formula; method; remark; result
HfO₂-Ta₂O₅-MgO-Al₂O₃ glass (molar ratio 59:13.9:20.5:6.6); r2SCAN+rVV10; a learned potential made the glass; "phonon heat capacity Cv(500 K) in the harmonic approximation 0.384 J/g·K; phonon heat capacity Cv(600 K) in the harmonic approximation 0.398 J/g·K"
amorphous Nb51W22Ti20Si7 oxide; r2SCAN+rVV10; a learned potential made the glass; "phonon heat capacity Cv(100 K) in the harmonic approximation 0.189 J/g·K; phonon heat capacity Cv(150 K) in the harmonic approximation 0.282 J/g·K; phonon heat capacity Cv(200 K) in the harmonic approximation 0.354 J/g·K; phonon heat capacity Cv(250 K) in the harmonic approximation 0.408 J/g·K; phonon heat capacity Cv(300 K) in the harmonic approximation 0.450 J/g·K; phonon heat capacity Cv(400 K) in the harmonic approximation 0.506 J/g·K"
Si₀.₃C₀.₇ glass (ρ = 2.770 g/cm³); r2SCAN+rVV10; a learned potential made the glass; "phonon heat capacity Cv(500 K) in the harmonic approximation 1.09 J/g·K; phonon heat capacity Cv(600 K) in the harmonic approximation 1.18 J/g·K"
Fe₈₀B₁₄Si₆ glass; DFT (r2SCAN); a learned potential made the glass; "phonon heat capacity Cv(100 K) in the harmonic approximation 0.236 J/g·K; phonon heat capacity Cv(150 K) in the harmonic approximation 0.336 J/g·K; phonon heat capacity Cv(200 K) in the harmonic approximation 0.395 J/g·K; phonon heat capacity Cv(250 K) in the harmonic approximation 0.431 J/g·K; phonon heat capacity Cv(300 K) in the harmonic approximation 0.454 J/g·K; phonon heat capacity Cv(400 K) in the harmonic approximation 0.480 J/g·K"